Calculated properties

Within r²SCAN, YbTi8O6 (P2/m) (remark: the magnetic order is undecided) is found to have a total magnetic moment per atom of 0.0 μ_B/atom.

Li2GaRhO4 (P2/m) was studied in SevenNet-0 (machine-learned potential), where its lowest q = 0 optical phonon frequency ν_opt (minus sign if imaginary) equals 118.1 1/cm.

Within HSE06 + SOC, a Si0.71875Ge0.28125/Si0.15625Ge0.84375 heterostructure, (001) orientation, at the in-plane lattice constant of Ge is found to have a conduction-band offset (Si0.15625Ge0.84375 minus Si0.71875Ge0.28125) of 0.575 eV, a valence-band offset (Si0.71875Ge0.28125 minus Si0.15625Ge0.84375) of -0.287 eV, a calculated bandgap of Si0.71875Ge0.28125 of 0.556 eV and a calculated bandgap of Si0.15625Ge0.84375 of 0.844 eV.

La2SiO4(CO3) (P-1) was studied in r²SCAN, where its bulk modulus K equals 112 GPa.

AgAu3 (Cmmm) was studied in r²SCAN, where its volume per atom equals 17 Å3/atom.

Within HSE06, C4H8Cl2N8Zn (P-1) is found to have a calculated band-gap energy of 5.8 eV.

Ba2AlSnS5 (Cmc21) was studied in r2SCAN+rVV10, where its mean Bader basin volume V_Bader of Ba equals 25.7 Å³, its mean Bader basin volume V_Bader of Al equals 5.5 Å³, its mean Bader basin volume V_Bader of Sn equals 18.7 Å³ and its mean Bader basin volume V_Bader of S equals 31.2 Å³.

Within r2SCAN+rVV10, P4/nmm SrHCl(001) on F-43m GaAs(100) is found to have an interfacial work of separation of 0.465 J m-2, a shortest film–substrate distance of 2.90 angstrom and an interfacial dipole shift of -0.354 eV.